Simulation summary

orthorhombic Rb2CuBr3 (rubidium copper bromide) (Pnma, orthorhombic) was studied in r²SCAN+rVV10, where its bulk modulus divided by modulus of rigidity equals 2.05, its P-wave velocity V_P equals 2.82 km s⁻¹, its transverse sound velocity equals 1.54 km s⁻¹, its mean sound velocity v_m equals 1.71 km s⁻¹, its θ_Debye equals 161 K and its minimum lattice thermal conductivity κ_min equals 0.33 W/m·K. monoclinic MgSc2Ta3N6 (magnesium scandium tantalum nitride) (C2/m, monoclinic) was studied in r2SCAN meta-GGA, where its maximum ρλ over the transport axes equals 28.1 ×10⁻¹⁶ Ω m². the cubic BeS(110)/cubic BAs(110) interface was studied in r²SCAN+rVV10, where its reversible work per unit area to separate the interface into two free surfaces equals 2.14 J/m², its shortest cross-interface distance d_min equals 1.97 Å and its potential energy step across the interfacial dipole layer equals -0.95 eV. Within r²SCAN+rVV10, Dy2Te5O13 (P-1) is found to have a compression modulus of 48 GPa. Experimentally, PbSe (rocksalt, Fm-3m) has a smallest direct gap of 0.29 eV (300 K). rhombohedral PbSe (lead selenide) (R3m, rhombohedral) was studied in HSE06 hybrid DFT, where its computed lowest direct bandgap equals 2.108 eV. SrSc2S3O (Cmc21) was studied in GGA-PBEsol, where its harmonic average of the effective mass of holes over crystal directions equals 0.680 m0 and its mixing energy relative to SrSc2O4 and SrSc2S4 in the Cmcm structure equals 73.56 meV atom⁻¹. Within HSE06 hybrid DFT, a chalcopyrite AgAlTe2(101)/chalcopyrite AgGaTe2(101) stack, lattice match 2 (remark: not checked against measurements) is found to have a barrier height for holes going from AgAlTe2 to AgGaTe2 of -0.23 eV and a barrier height for electrons going from AgGaTe2 to AgAlTe2 of 0.67 eV. Within r2SCAN meta-GGA, CsCl-type PtSc is found to have a volume-normalised absorption cross-section of a small spherical particle in water over 400–700 nm of 33 μm²/μm³ and a volume-normalised absorption cross-section of a small spherical particle in water over 700–1350 nm of 5.3 μm²/μm³. NbAg4 (I4/m) was studied in HSE06 hybrid DFT, where its V/N equals 17.4 Å3/atom. tetragonal inverse spinel SnMg2O4 was studied in r2SCAN meta-GGA, where its α_e equals 1.41, its electron polaron binding energy E_p equals 116 meV, its electron effective mass including polaronic renormalisation equals 0.45 m0, its α_h equals 3.85 and its polaron binding energy E_p (holes) equals 327 meV. monoclinic Na2UO4 (sodium uranium oxide) (P2/m, monoclinic) was studied in HSE06 hybrid DFT, where its computed E_g (direct) equals 3.23 eV. monoclinic Nb2Sc4Si3C3 (C2/c, monoclinic) was studied in r2SCAN meta-GGA, where its formation energy equals -0.73 eV atom⁻¹. Within r2SCAN meta-GGA, orthorhombic Y-Co compound Y3Co (Pnma, orthorhombic) (spin polarization neglected) is found to have a formation energy of -0.03 eV atom⁻¹. Within HSE06+D3, cubic Rb-Au compound RbAu (F-43m, cubic) is found to have a computed bandgap energy of 3.37 eV. Within PET-MAD-S 1.6+D3(BJ) (machine-learned potential), PbZn4Se2Te3 (R3m) (on the lattice of CdZn4Se2Te3) (remark: without LO-TO splitting) is found to have a maximum zone-center phonon frequency (no LO-TO splitting) of 247 cm⁻¹. Within r2SCAN meta-GGA, the Mössbauer signal from 119Sn nuclei in tetragonal Hf5SnSb2 (hafnium tin antimonide) (I4/mcm, tetragonal) is found to have a Sn isomer shift δ (vs. CaSnO3 or SnO2) of 1.58 mm/s, a Sn quadrupole splitting of -1.05 mm/s, a zz component of the Sn electric-field-gradient tensor in its principal axis system of 12.7 ×10²¹ V/m² and an asymmetry parameter of the electric field gradient at Sn of 0.00. Within r2SCAN meta-GGA, orthorhombic Ag4Se2F (Cmcm, orthorhombic) is found to have an avg. Im ε_inter for λ from 800 to 2500 nm of 6.8. CdCl2-type CoCl2 was studied in revPBE (remark: it relaxed far from the starting structure), where its net magnetization equals 1.00 μ_B/atom. Within GGA-PBEsol, hexagonal AuCuFe2O4 (gold copper iron oxide) (P-6m2, hexagonal) ((0001) plane strained biaxially by +2.4%, remaining dimensions unchanged) (remark: doubtful: it relaxed to a cell whose proportions differ from the given one's by over 8%) is found to have a computed bandgap energy of 0.00 eV. A vanadium antisite on the Zn site in orthorhombic ZnV2O6 (zinc vanadium oxide) (Pbcn, orthorhombic) was studied in DD-RSH-CAM, where its charge-state transition level (2+/3+) referenced to the VBM equals 1.33 eV and its charge-state transition level (2+/3+) under the CBM equals 2.86 eV. Within GGA-PBEsol, monoclinic Hf4Ta3MoGe4 (hafnium tantalum molybdenum germanide) (Pm, monoclinic) is found to have a formation energy of -0.65 eV atom⁻¹. Within r²SCAN+rVV10 shifted to the HSE06 gap, cubic GdKFr2At6 (Fm-3m, cubic) is found to have a direct absorption onset at α = 10 μm⁻¹ of 4.55 eV, an α_dir(589 nm) of 0.00 per μm and a photovoltaic efficiency limit of a 0.5 μm film from direct optical transitions of 0.8 %. the trigonal MgCl2(0001)/cubic HfO2(111) interface was studied in r²SCAN+rVV10, where its work per unit area to separate the interface into two free surfaces equals 0.337 J/m², its shortest film–substrate distance equals 3.35 Å and its dipole potential step across the interface equals -0.435 eV. Cl on O's site in Rh2O3 (Pbcn) (site 8d at 0.15 0.11 0.39) was studied in r²SCAN with HSE06 band edges (remark: further charges may be stable), where its charge-state transition level (0/1+) referenced to the VBM equals 2.48 eV and its charge-state transition level (0/1+) under the CBM equals 0.06 eV.